Calculated properties

Within r2SCAN+U, a random alloy of Ta2V0.25Co0.75O6 (space group P42/mnm) is found to have a mean nearest neighbour distances (V–O) of 2.12 Å and a mean nearest neighbour distances (Co–O) of 2.11 Å.
the interface between Ni(111) and delafossite-type PdCoO2(01−12) was studied in r2SCAN+rVV10, where its work of separation equals 2.56 J/m², its work of adhesion (at most twice the metal's surface energy) equals 2.56 J/m², its contact angle equals 88 degrees and its spacing equals 1.72 Å.
Within the Bethe-Salpeter equation (on r2SCAN's bands), Rb6PdGe2S8 (space group P-1) is found to have a binding energy of the lowest singlet exciton by the Bethe-Salpeter equation of 1.505 eV, a separation of the lowest singlet from the first that isn't dark of 883 meV and a height of the lowest singlet exciton above the lowest triplet of 430.7 meV.
Co2N (space group Cmmm) was studied in r²SCAN, where its calculated band gap equals 0.00 eV.